Computed values

| formula | space group | method | average hole effective mass (r2SCAN) [m₀] | m*_DOS,e [m₀] | minimum directional electron effective mass [m₀] | electron effective mass in the heaviest direction [m₀] | interband spacing to the next-higher band at the electron band edge [eV] | hole density-of-states effective mass [m₀] |
|---|---|---|---|---|---|---|---|---|
| BaO3Te | P2_1/m, No. 11 | a calculation of effective masses (r²SCAN on HSE06's structure, without spin-orbit coupling) | 1.47 | 4.06 | 1.41 | 11.27 | 1.21 | 6.43 |
| wolframite-type MgO4W | - | a calculation of effective masses (r²SCAN on HSE06's structure, without spin-orbit coupling) | 3.46 | 2.97 | 1.96 | 6.42 | 0.58 | 7.68 |
| Ba3NaO6Sb | R-3c, No. 167 | a calculation of effective masses (r²SCAN on HSE06's structure, without spin-orbit coupling) | 3.31 | 0.45 | 0.37 | 0.52 | 0.72 | 6.05 |
| O4SbTa | C2/c, No. 15 | a calculation of effective masses (r²SCAN on HSE06's structure, without spin-orbit coupling) | 0.68 | 0.88 | 0.34 | 6.30 | 0.82 | 0.93 |
| O6SnTa2 | P-31m, No. 162 | a calculation of effective masses (r²SCAN on HSE06's structure, without spin-orbit coupling) | 0.63 | 3.10 | 0.80 | 1.18 | 0.81 | 0.62 |